r²SCAN gives GeRuTe [P2₁/c, monoclinic] an EFG Vzz (Ge) of -21.4 ×10²¹ V/m², a (Vxx − Vyy)/Vzz at the Ge site of 0.20, a Ge quadrupolar coupling constant CQ (absolute value) of 102 MHz, a frequency of the uppermost Ge NQR line of 16.9 MHz, an EFG Vzz (Ru) of 12.6 ×10²¹ V/m² and a (Vxx − Vyy)/Vzz at the Ru site of 0.93.
r²SCAN gives Pt9In2Ga [P4/mmm] an EFG Vzz (In) of 0.77 ×10²¹ V/m², a (Vxx − Vyy)/Vzz at the In site of 0.00, an In quadrupolar coupling constant CQ (absolute value) of 14.4 MHz, a frequency of the uppermost In NQR line of 2.40 MHz, an EFG Vzz (Ga) of -0.79 ×10²¹ V/m² and a (Vxx − Vyy)/Vzz at the Ga site of 0.00.
r²SCAN gives Y₄PdZn₃ [P4/mmm, tetragonal] an EFG Vzz (Pd) of -1.71 ×10²¹ V/m², a (Vxx − Vyy)/Vzz at the Pd site of 0.00, a Pd quadrupolar coupling constant CQ (absolute value) of 27.3 MHz and a frequency of the uppermost Pd NQR line of 8.20 MHz.
r2SCAN+U gives BaCu₃Ti₄O₁₂ [Im-3, cubic] an EFG Vzz (Ba) of 0.00 ×10²¹ V/m², an EFG Vzz (Cu) of -13.2 ×10²¹ V/m², a (Vxx − Vyy)/Vzz at the Cu site of 0.02, a Cu quadrupolar coupling constant CQ (absolute value) of 70.3 MHz, a frequency of the uppermost Cu NQR line of 35.1 MHz and an EFG Vzz (Ti) of 0.62 ×10²¹ V/m².